Simulation summary

Formula; Symmetry; Method; Band center of the strongest IR absorption [cm⁻¹]; I_IR of the strongest band [km/mol]; Total integrated IR intensity [km/mol]; Maximum polar-mode LO frequency ω_LO [cm⁻¹]
ZnSr2AsN; P21/m, #11; r2SCAN meta-GGA; 579; 1245; 3350; 644
Al4Sr9Ba3O16F4; P422, #89; r2SCAN meta-GGA; 692; 4274; 19586; 808
AgTeO3; P21/m, #11; r2SCAN meta-GGA; 608; 454; 3804; 765
BaS2O7; P-1, #2; r2SCAN meta-GGA; 1286; 1067; 5223; 1348
Ba2GeSi3O10; P21, #4; r2SCAN meta-GGA; 936; 1249; 10244; 1144
cesium cobalt fluoride Cs2CoF6; Fm-3m, #225; r2SCAN+U and HSE06; 626; 958; 1208; 659
NaMgSO4F; C2/c, #15; r2SCAN meta-GGA; 1116; 793; 3734; 1213
nickel platinum oxide NiPtO3; R-3, #148; r2SCAN+U and HSE06; 570; 1195; 2279; 670
zinc manganese oxide Zn2Mn3O8; C2/m, #12; r2SCAN+U and HSE06; 465; 2515; 11324; 749
calcium aluminum antimonide Ca5Al2Sb6; Pbam, #55; r2SCAN+rVV10 and r2SCAN; 174; 859; 3874; 310
ScTaO4; Pnc2; r2SCAN meta-GGA; 283; 1222; 8501; 812
cesium praseodymium zinc telluride CsPrZnTe3; Cmcm, #63; r2SCAN+rVV10 and r2SCAN; 106; 343; 913; 192